ordered Mg0.2Zn0.8Se in P3m1, no. 156
functional: r2SCAN
average LO phonon energy: 32 meV

NbAlBa2O6 in Fm-3m, no. 225
functional: r2SCAN
average LO phonon energy: 79 meV

In2La2BaS7 in Pbam, no. 55
functional: r2SCAN
average LO phonon energy: 27 meV